Simulation summary

r2SCAN gives Ca3LaZn8 intermetallic in P3m1 a volume of the conventional unit cell of 238.6 Å³, a number of formula units Z of 1 and a volume per atom of 19.88 Å³. PBEsol gives AgCuAl in F-43m a volume of the conventional unit cell (Z = 4) of 198.3 Å³. PBEsol predicts that V4Al3 intermetallic in I4/mmm has a volume of the conventional unit cell of 196.3 Å³ and a number of atoms in the cell of 14. r2SCAN gives Fe3Au2 in I4/mmm a volume of the conventional unit cell (10 atoms) of 142.4 Å³ and a volume per atom of 14.24 Å³. PET-OMat-S (machine-learned potential) predicts that Fe2PtPd9 intermetallic in P4/mmm has a volume of the conventional unit cell of 178.6 Å³, a number of formula units Z of 1 and a volume per atom of 14.89 Å³. PBE+D3(BJ) predicts that antiperovskite Sr3PbO in Pm-3m has a volume of the conventional unit cell (Z = 1) of 139.2 Å³. r2SCAN predicts that Na4AsI in I41/amd has a volume of the conventional unit cell (Z = 4) of 740.2 Å³. PBEsol predicts that ullmannite-type IrSbSe in P213 has a volume of the conventional unit cell (12 atoms) of 236.7 Å³. EAM (force field) gives Ti2CuAl3 intermetallic in P63/mmc (remark: doubtful: it relaxed to a cell whose proportions differ from the given one's by over 8%) a volume of the conventional unit cell (Z = 2) of 193.2 Å³ and a volume per atom of 16.10 Å³. PET-OMAD-S (machine-learned potential) gives ordered Mg0.5Cd0.5O in R-3m a volume of the conventional unit cell (hexagonal axes, 12 atoms) of 134.0 Å³. r2SCAN+rVV10 predicts that SrBiO2Cl in Cmcm has a volume of the conventional unit cell of 391.0 Å³ and a number of formula units Z of 4. r2SCAN gives Rb6K12Tm6RhV11O48 in P31m a volume of the conventional unit cell (84 atoms) of 1370 Å³.